| Formula | Space group | System | Functional | Result |
|---|---|---|---|---|
| HgMg2S3 | Fdd2, No. 43 | Li substituting for Hg | HSE | (+/-) charge transition level above the VBM 0.75 eV; (+/-) charge transition level below the CBM 1.99 eV |
| GdFePoO6 | P-31c | - | r2SCAN+U | net spin moment 1.33 μB/atom |